DFT results

Formula & Symmetry & Functional & Directionally averaged lattice thermal conductivity κ$_L$ at room temperature [W/mK] & Directionally averaged lattice thermal conductivity at room temperature without isotope scattering [W/mK] & lab value \\
\hline
zinc-blende CdSe & F-43m & DFT-PBEsol & 8.693 & 8.996 & CdSe (P63mc): thermal conductivity 9 W/(m K) (300 K, approximate) \\